First-principles data

A S_O center in Ba2ScAsO6 (Fm-3m, cubic) (1 in 24) was studied in PBEsol, where its substitution energy equals 4.32 eV.
Within SevenNet-0 (machine-learned potential), Mo substituting for Ta in Tl3TaS4 (I-43m) (1 in 4) is found to have a substitution energy of 1.51 eV.
Within MACE-MPA-0 (machine-learned potential), a Ge_Fe center in L10 NiFe (P4/mmm, tetragonal) (1 in 16) is found to have a substitution energy of -0.45 eV.
A Pb_In center (site 1 of 5) in In5AlN4As2 (P3m1, trigonal) (1 in 15) was studied in r2SCAN+SOC (remark: doubtful: it includes the strain energy of another functional's geometry), where its substitution energy equals 1.00 eV.
A Ti_Ag center in chalcopyrite AIS (I-42d, tetragonal) (1 in 8) was studied in r2SCAN+rVV10, where its substitution energy equals -0.54 eV.
An Al_Zn center (site 3 of 4) in Cd3Zn4O7 (Cm, monoclinic) (1 in 12) was studied in r2SCAN+rVV10, where its substitution energy equals -3.49 eV.
Within r2SCAN-L, a Ge_Al center in SrGa3Al4 (P4/mmm, tetragonal) (1 in 16) (remark: doubtful: it includes the strain energy of another functional's geometry) is found to have a substitution energy of 0.47 eV.
Within r2SCAN, Pd substituting for Ni in SrNi2Ge (P63/mmc) (1 in 16) is found to have a substitution energy of -0.41 eV.
Within PET-OMat-S (machine-learned potential), a Nb_Ti center in TiTaWAl (F-43m, cubic) (1 in 8) is found to have a substitution energy of 0.54 eV.
Within r2SCAN+D3(BJ), a S_As center in chalcopyrite cadmium silicon arsenide (I-42d, tetragonal) (1 in 16) is found to have a substitution energy of 0.36 eV.
Within r2SCAN+rVV10, Rb incorporated on the K sublattice in KHgC2N2I (No. 63) (1 out of 6) is found to have a substitution energy of -0.11 eV.
Within r2SCAN, a Zn_Pt center (site 1 of 4) in CoPt4Ni3Si8 (Pm, monoclinic) (1 in 8) is found to have a substitution energy of 2.48 eV.
A Te_Ga center in chalcopyrite copper gallium selenide (I-42d, tetragonal) (1 in 8) was studied in LDA (remark: doubtful: it includes the strain energy of another functional's geometry), where its substitution energy equals 3.08 eV.
A Cl_S center (site 1 of 4) in TaSn3S8 (P2/m, monoclinic) (1 in 16) was studied in HSE06+D3(BJ), where its substitution energy equals 0.16 eV.
Cr substituting for Mg in MgMoN2 (P63/mmc) (1 in 8) was studied in r2SCAN+rVV10, where its substitution energy equals 2.08 eV.
Within HSE06, a Ti_Zr center in ZrRuRhGa (F-43m, cubic) (1 in 8) is found to have a substitution energy of -0.11 eV.
A Zn_Ta center in Ta3Sn (Pm-3n, cubic) (1 in 24) was studied in r2SCAN+rVV10, where its substitution energy equals 0.65 eV.
Within r2SCAN, a Cu_Sn center in 4H-tin(IV) sulfide (1 in 8) (remark: doubtful: it includes the strain energy of another functional's geometry) is found to have a substitution energy of 2.74 eV.
Within PBEsol, a Ta_Hf center (site 2 of 2) in Hf2ZrVN4 (R3m, rhombohedral) (1 in 8) (remark: doubtful: the cells may differ in a second way, such as a distortion that only some of them made, so their differences needn't come from the stated change) is found to have a substitution energy of 1.20 eV.
Within PBEsol, P substituting for O in Y4In2O (P21/m) (1 in 4) is found to have a substitution energy of 4.27 eV.
Ba substituting for Ti in cubic TiS2 (Fd-3m) (1 in 16) was studied in SCAN+rVV10 (remark: doubtful: it includes the strain energy of another functional's geometry), where its substitution energy equals 2.61 eV.
Within PBEsol, a Sb_Nb center (site 1 of 2) in Nb3CN2 (R32, rhombohedral) (1 in 24) is found to have a substitution energy of 6.19 eV.
Within PET-MAD-S 1.6 (machine-learned potential), a Sb_Sn center in SnGe11 (R3, rhombohedral) (1 in 4) is found to have a substitution energy of 0.38 eV.
Within MACE-MPA-0 (machine-learned potential), Fe substituting for Ir in Ir2NiGa (Fm-3m) (1 in 16) is found to have a substitution energy of -0.07 eV.